Simulation summary

Task: estimate the r2SCAN result for the Sb-on-Ge or Sb-on-Si substitutional defect at the interface of SiO<sub>2</sub> on (001) Si<sub>0.75</sub>Ge<sub>0.25</sub> (impurity sheet density 0.83×10¹⁴ cm⁻²) (remark: includes band bending; an idealized interface; this method failed its lab check).
Answer: electron potential energy step due to the dopant, SiO<sub>2</sub> side minus Si<sub>0.75</sub>Ge<sub>0.25</sub> side -0.48 eV